With GGA-PBEsol, we obtain for RbSe$_{3}$Cl [R3m] a cell volume (hexagonal axes, Z = 3) of 476.6 Å³ and a volume per atom of 31.77 Å³.
Calculations on Mg14AlBi [P-6m2] with LDA yield a cell volume of 345.3 Å³ and a number of atoms in the cell of 16.
Calculations on Ge$_{3}$C [R3m] with LDA yield a cell volume (hexagonal axes, 12 atoms) of 200.5 Å³.
Calculations on Mg$_{2}$Pd$_{6}$B [Fm$\bar{3}$m] with r²SCAN yield a cell volume (Z = 4) of 522.7 Å³.